Sr3HgIn in Cmcm; r²SCAN; mean Bader charge (Sr) 1.15 e; mean Bader charge (Hg) -1.58 e; mean Bader charge (In) -1.87 e
Ba4Fe4O11 in P1; HSE06; calculated band gap 1.84 eV
C10H6N2O4S2 in P21/c; r2SCAN+rVV10; nearest neighbours (C–H) 1.09 Å; nearest neighbours (C–O) 1.21 Å; nearest neighbours (C–C) 1.34 Å; nearest neighbours (C–N) 1.38 Å; nearest neighbours (C–S) 1.74 Å
Sc4GePTe2 in P2/m; r²SCAN; interband ε2 (0.5 eV) 2.1; interband ε2 (0.75 eV) 2.3; interband ε2 (1 eV) 4.7; interband ε2 (1.25 eV) 9.1; interband ε2 (1.5 eV) 12; interband ε2 (2 eV) 12
FeY6Si2S14 in P3; HSE06; calculated band gap 2.80 eV
Tm3B5O12 in Pmna, substitutional Cl on the O site (Cl_O), 4h site at (0, 0.24, 0.93); r2SCAN with HSE06 band edges (remark: 4f levels left out); transition level above valence band (+1/-1) 5.90 eV; transition level below conduction band (+1/-1) 1.27 eV
C6H18N8O6Te2 in P-1; HSE06+D3(BJ); calculated band gap 3.13 eV
VNi2Al5 in I4/mmm; r²SCAN; permittivity at 633 nm (ε1) 5.4; permittivity at 633 nm (ε2) 27
interface of β-(In0.125Ga0.875)2O3 with β-(Al0.375Ga0.625)2O3, coherently strained to (−201)-oriented β-Ga2O3; a dielectric-dependent hybrid with spin–orbit coupling (remark: this method failed a lab check: barrier for holes); hole barrier from the first layer into the second 0.243 eV
Co2ScP2 in I4/mmm; r²SCAN; mean Bader basin volume (Sc) 10.4 Å³; mean Bader basin volume (Co) 11.1 Å³; mean Bader basin volume (P) 15.4 Å³
TlHBr in Immm; HSE06+BSE; binding energy of the lowest direct exciton 0.591 eV; energy of the lowest bright exciton 2.858 eV; refractive index at 589 nm with excitons 2.417
ordoñezite (ZnSb2O6), electron carriers; HSE06 with spin–orbit coupling; Seebeck coefficient at 300 K (doping 1e+18 per cm³) -322 μV/K; Seebeck coefficient at 300 K (doping 1e+19 per cm³) -142 μV/K; Seebeck coefficient at 300 K (doping 1e+20 per cm³) -38 μV/K
(101) AlHg2AgSe4 surface in I-42m; r2SCAN+rVV10 (remark: perhaps lowered by a distortion); surface energy 0.35 J/m²
sodalite-type Al6Cd4O12Te; r²SCAN; powder d 0.85 pm/V; largest d with pump and harmonic polarised alike 1.16 pm/V; refractive index 1.813; Miller ratio 0.071 pm/V
Sn2Sr2As2P in C2/m; r2SCAN+rVV10; daylight through a 10 nm film 42 %; width of hyperbolic range 0.34 eV; mean interband ε2 from 800 to 2500 nm 4.1
Zr3Ru3Ge2Si in P-62m; r²SCAN; elastic constant (C11) 331 GPa; elastic constant (C12) 126 GPa; elastic constant (C13) 139 GPa; elastic constant (C33) 290 GPa; elastic constant (C44) 116 GPa